compound, symmetry, system, functional, net magnetic moment μ [μB/atom]
L10 IrMn, P4/mmm, "+2.25% uniaxial strain along [001], other dimensions held", SCAN, 0.0
UAu2Al2, "P4/nmm, #129", -, r2SCAN, 0.0
FrRb2As, Fm-3m, -, r2SCAN, 0.0
RhSbS, P213, -, r2SCAN+rVV10, 0.0